formula	symmetry	functional	remark	result
Ba2 Mn1 O2 Sb2 Zn2	#139	r²SCAN	the magnetic order is undecided	total spin moment per formula unit 4.92 μB
TiVO4	P-421m	r²SCAN	other calculations of this phase find no net moment	net magnetic moment 1.00 μB per formula unit
MnPtGa	F-43m	GGA-PBE	not the ground state	net magnetisation per formula unit 3.67 Bohr magnetons
C1 O4 Ti1	#14	r2SCAN+rVV10	-	total spin moment per formula unit 0.00 μB
GdB3C3	R3m	r²SCAN	another spin order may be lower	magnetic moment 7.0 μB per formula unit
clinopyroxene MgGeO3	-	r²SCAN	-	total magnetic moment 0.00 μB per formula unit
Cr1 Ir1 Si1 V1	#216	r²SCAN	-	total spin moment 0.00 μB/formula unit
Nb1 O8 Ti1 V2	#12	HSE	another spin order may be lower	net moment per formula unit 3.0 μB
Nb4 O11	#5	r²SCAN	-	total moment μ_tot 0.00 μB per formula unit
F6 Pb1 Th1	#174	HSE	-	total spin moment per formula unit 0.00 μB
Mg6 Nb5 O21 P1	#7	r2SCANh	-	magnetic moment per formula unit 0.00 μB
Dy1 Lu1 S3	#155	r2SCAN+rVV10	4f moments left out	net magnetisation per formula unit 0.00 Bohr magnetons
As1 C1 La4	#15	r²SCAN	-	total spin moment 0.80 μB per formula unit
Cu3 Rh2 Sr1	#63	r²SCAN	-	magnetic moment 0.00 μB per formula unit
Zr2O3(CNO)2	P-1	r2SCAN+rVV10	-	magnetic moment 0.00 μB/formula unit
Li3BaHg2	P6/mmm	r²SCAN	-	total spin moment 0.00 μB per formula unit
Cs2MnCl6	Fm-3m	r2SCAN+U	-	magnetic moment 0.00 μB per formula unit
Ag2 Cs2 Np1 Te4	#12	r2SCAN+rVV10	-	magnetic moment per formula unit 0.00 μB
Mo1 O6 Pb2 Ti1	#225	GGA-PBEsol	doubtful	total magnetic moment 0.00 μB/formula unit
B6 Y1	#221	r²SCAN	-	net moment per formula unit 0.00 μB
Al7 Ga24 N32 Sb1	#1	r2SCANh	-	magnetic moment 0.00 μB/formula unit
Ag2 Rb2 Se4 Sn1	#72	r2SCAN+rVV10	-	total moment μ_tot 0.00 μB per formula unit
Fe1 Mo2 O7	#2	r2SCAN+U	-	total magnetic moment per formula unit 0.00 μB
Cr1 N4 Nb1 V2	#160	OFR2	doubtful; another spin order may be lower	net magnetic moment 2.28 μB/formula unit